| formula | space group | system | method | remark | result | measured |
|---|---|---|---|---|---|---|
| orthorhombic ZnPd5 | No. 65 | - | PBEsol | without LO-TO splitting | highest phonon wavenumber at q = 0 (without LO–TO splitting) 226 cm-1 | - |
| rhombohedral Np3CrRb3Se8 | No. 166 | - | r²SCAN+rVV10 | - | net spin moment 0.93 Bohr magnetons per atom | - |
| cubic Sm3RbF10 | No. 225 | - | r²SCAN | - | Froehlich coupling parameter of the electron polaron 5.62; Fröhlich α (holes) 16.2; average energy of the polar longitudinal-optic modes 45 meV | - |
| tetragonal Ga2CoTa | No. 123 | - | r²SCAN | - | theoretical E_g 0.00 eV | - |
| triclinic CaAsP2 | No. 2 | T = 300 K | r²SCAN | - | phonon frequency below which 50% of the heat is carried 57 cm-1; phonon frequency below which 90% of the heat is carried 136 cm-1 | - |
| monoclinic Cm4BCl5 | No. 12 | - | r²SCAN+rVV10 | - | formation energy from the elements -1.84 eV per atom | - |
| monoclinic PaCl5 | No. 15 | holes | HSE06 + SOC | - | Seebeck coefficient α for a doping density of 1e+18/cm³ at 300 K 596 μV/K; Seebeck coefficient α for a doping density of 1e+19/cm³ at 300 K 399 μV/K; Seebeck coefficient α for a doping density of 1e+20/cm³ at 300 K 210 μV/K | - |
| Rh4Cu5 | I4/mmm | neutral Cu-on-Rh antisite, 27-atom cell | r²SCAN+rVV10+SOC | - | near-Fermi-level density of states (DOS, window half-width ≈ 0.4 eV) 0.992 states/eV per atom | - |
| hexagonal SnAg3 | No. 187 | - | r²SCAN | - | B_0 79 GPa | - |
| orthorhombic NiFeO5P | No. 62 | T = 300 K | r²SCAN+U | - | a-axis lattice thermal conductivity 4.0 W/(m K); lattice thermal conductivity along the b axis 6.4 W/(m K); κ_L along c 4.3 W/(m K) | - |
| orthorhombic Rh3YGe2 | No. 74 | - | r²SCAN | metallic, and in good metals electrons carry most of the heat | ratio of bulk modulus to shear modulus 1.97; v_l 5.60 km s⁻¹; shear wave velocity 3.08 km s⁻¹; mean sound velocity v_m 3.44 km s⁻¹; Debye temperature T_D 400 K; minimum phonon thermal conductivity 1.0 W/(m K) | - |
| zinc-blende AlAs | F-43m | - | LDA | - | shear modulus (isotropic average) 41.2 GPa; Young's modulus (isotropic average) 105 GPa; orientation-averaged Poisson's ratio 0.269; c11 112 GPa; c12 57.0 GPa; c13 57.0 GPa | shear modulus 42.4 GPa, Young's modulus 116 GPa, Poisson's ratio 0.3 (zincblende), C11 119.3 GPa (zinc blende, 300 K), C12 57.2 GPa (zinc blende, 300 K) |
| ZnN4H8Cl2 | C2/m | S substituting for Cl, 1 in 6 | r²SCAN+D4 | - | net magnetic moment of the simulation cell (spin only) 1 Bohr magnetons; maximum site-projected spin moment 0.649 Bohr magnetons | - |
| tetragonal Al8Ga | No. 139 | - | r²SCAN | - | L* value 96; CIELAB a* -1; CIE 1976 b* coordinate -1; CIELAB chroma 1 | - |
| RbSrZnBr5 | C2/c | - | r²SCAN+rVV10 | - | distance between the nearest zinc and bromine atoms 2.41 Å; distance between the nearest strontium and bromine atoms 2.90 Å; distance between the nearest rubidium and bromine atoms 3.28 Å | - |
| orthorhombic In2MgSr8 | No. 71 | - | r²SCAN | - | G-modulus 11.3 GPa; Young's modulus (Y) 28.0 GPa; Poisson coefficient 0.24; crystal density 3.44 g/cm3; K 17.6 GPa; universal elastic anisotropy index 0.80 | - |
| tetragonal Rh4NiMg5 | No. 123 | - | r²SCAN | - | B_0 121 GPa | - |
| tetragonal Sn3Sc2Ba | No. 139 | - | r²SCAN | the magnetic order is undecided | net spin moment 0.00 Bohr magnetons per atom | - |
| Gd3TaO7 | Cmcm | - | r²SCAN | - | first-order pressure coefficient of the electronic gap -14.2 meV/GPa; theoretical bandgap volume deformation potential α_V 2.04 eV; theoretical slope of the minimum direct gap vs. ln(V/V_0) 3.04 eV; volume dependence of the magnetic moment, ∂ln m/∂ln V 0.02; K 144 GPa | - |
| rhombohedral ordered Mg0.5Hg0.5Te | No. 160 | holes | r²SCAN + SOC | The undoped crystal's own electrons and holes change the coefficient by 10 μV/K or more up to 10¹⁸ per cm³ at 600 K and up to 10¹⁹ at 900 K, and the second set's often at heavier doping and lower temperature too. Those values, of which some even have their sign reversed, hang on the gap, and on giving electrons and holes the same relaxation time. r2SCAN usually makes a gap too narrow. HSE06 gives these bands a gap of 0.74 eV | Seebeck coefficient α for a doping density of 1e+18/cm³ at 600 K 435 μV/K; Seebeck coefficient α for a doping density of 1e+19/cm³ at 600 K 338 μV/K; Seebeck coefficient α for a doping density of 1e+20/cm³ at 600 K 175 μV/K; Seebeck coefficient α for a doping density of 1e+21/cm³ at 600 K 56 μV/K | - |
| monoclinic Pt3Pd2Ni | No. 15 | - | r²SCAN | - | D(E_F) with spin-orbit interaction 1.12 per eV per atom | - |
| Ti3IrSe8 | R-3m | - | r²SCAN+rVV10 | - | small-sphere absorption in water over the 400–700 nm range 12 μm²/μm³; small-sphere absorption in water over the 700–1350 nm range 6.0 μm²/μm³ | - |
| trigonal NaRbTeCl6 | No. 149 | uniaxial strain ε = -3.6% along [1-100] | r²SCAN | - | a-axis length 6.848 Å; c-axis length 7.188 Å; crystal density 2.487 g/cm3; average distance from each atom to its closest neighbor 2.664 Å; shortest Na nearest-neighbour distance 2.769 Å; maximum first-shell bond length around sodium 2.792 Å | - |
| hexagonal Sm3NaSiTe3S4 | No. 173 | - | HSE06 | 4f levels left out | theoretical E_g 1.99 eV | - |